Computed values

At the r2SCAN level, HgZn5S4Te2 in Cm, monoclinic (remark: without LO-TO splitting) shows a top optical phonon of 313 cm-1.

At the r2SCAN level, LaAs5 in P21/m, monoclinic shows a nearest neighbours (As–As) of 2.42 Å and a nearest neighbours (La–As) of 3.08 Å.

According to r2SCAN+U, EuCr(PO4)2 in C2/c has a calculated whole band gap of the insulating spin of 4.69 eV.

At the r2SCAN, with independent particles level, TiMo6Ru in P4/mmm, tetragonal shows a film's extinction coefficient k at 365 nm of 3.57 and a film's refractive index n at 365 nm of 3.35.

According to PET-OMAD-S (machine-learned potential), a neutral Al-on-Y antisite in YScInAl in F-43m (32-atom cell, from the pure elements) has a defect formation energy of 1.18 eV.

According to r2SCAN with HSE06 band edges, Tb vacancy in TbErAg2Se4 in Cmm2 (in the growth that favours it most) (remark: further charges may be stable) has a formation energy with Fermi level at valence band top (charge +2) of 2.69 eV, a formation energy with Fermi level at valence band top (charge +1) of 2.22 eV, a formation energy with Fermi level at valence band top (charge -1) of 2.53 eV, a formation energy with Fermi level at valence band top (charge -2) of 2.55 eV and a formation energy with Fermi level at valence band top (charge -3) of 2.80 eV.

At the r2SCAN+U level, Na5CoO4 in Pbca shows an electrons per atom (filled shells, Co 3d) of 6.9, a band centre from the valence band top (filled shells, Co 3d) of -4.40 eV, an electrons per atom (filled shells, O 2p) of 5.3 and a band centre from the valence band top (filled shells, O 2p) of -2.12 eV.

At the r2SCAN level, TiNb2O7 in Cm shows an electron mass (along b) of 0.56 m_e, an electron mass (at 8° from c) of 1.8 m_e and an electron mass (at 8° from the normal to the bc plane) of 4.4 m_e.